Calculations on C5H4Br2CuN (P21/c) with r2SCAN+rVV10 yield a mean Bader basin volume (N) of 13.4 Å³, a mean Bader basin volume (H) of 6.2 Å³, a mean Bader basin volume (Cu) of 13.9 Å³, a mean Bader basin volume (C) of 10.4 Å³ and a mean Bader basin volume (Br) of 33.3 Å³.

With r²SCAN, we obtain for Eu5Ta4O15 (P-3m1) a mean Bader basin volume (Eu) of 17.4 Å³, a mean Bader basin volume (Ta) of 9.0 Å³ and a mean Bader basin volume (O) of 12.8 Å³.

Calculations on Pd2AuBi (Fm-3m) with r²SCAN yield a mean Bader basin volume (Pd) of 16.9 Å³, a mean Bader basin volume (Au) of 19.4 Å³ and a mean Bader basin volume (Bi) of 19.7 Å³.

Calculations on La6AsP2S3 (C2/m) with r2SCAN+rVV10 yield a mean Bader basin volume (La) of 22.6 Å³, a mean Bader basin volume (As) of 33.5 Å³, a mean Bader basin volume (P) of 31.8 Å³ and a mean Bader basin volume (S) of 29.5 Å³.

Calculations on InAl4Sb5 (Imm2) with r2SCAN+rVV10 yield a mean Bader basin volume (In) of 26.5 Å³, a mean Bader basin volume (Al) of 10.3 Å³ and a mean Bader basin volume (Sb) of 46.8 Å³.

Calculations on Ni3Si (I4/mmm) with r²SCAN yield a mean Bader basin volume (Ni) of 10.3 Å³ and a mean Bader basin volume (Si) of 10.8 Å³.

Calculations on Na3Cr2MoO6 (C2/m) with r2SCAN+U yield a mean Bader basin volume (Na) of 7.5 Å³, a mean Bader basin volume (Cr) of 7.9 Å³, a mean Bader basin volume (Mo) of 12.5 Å³ and a mean Bader basin volume (O) of 12.9 Å³.

Calculations on Fe2AlGe (P4/mmm) with r²SCAN yield a mean Bader basin volume (Fe) of 14.3 Å³, a mean Bader basin volume (Al) of 6.7 Å³ and a mean Bader basin volume (Ge) of 13.8 Å³.

With r2SCAN+rVV10, we obtain for C12H14O5S (P-1) a mean Bader basin volume (C) of 8.8 Å³, a mean Bader basin volume (H) of 6.2 Å³, a mean Bader basin volume (O) of 16.7 Å³ and a mean Bader basin volume (S) of 5.3 Å³.

Calculations on SrMg3Cu (P21/m) with r²SCAN yield a mean Bader basin volume (Sr) of 21.7 Å³, a mean Bader basin volume (Mg) of 20.1 Å³ and a mean Bader basin volume (Cu) of 41.6 Å³.

With r²SCAN, we obtain for Zr4MnGa3 (Pmm2) a mean Bader basin volume (Zr) of 16.8 Å³, a mean Bader basin volume (Mn) of 20.6 Å³ and a mean Bader basin volume (Ga) of 22.0 Å³.

Calculations on CaPd3Bi2 (C2/m) with r²SCAN yield a mean Bader basin volume (Ca) of 14.8 Å³, a mean Bader basin volume (Pd) of 21.2 Å³ and a mean Bader basin volume (Bi) of 26.6 Å³.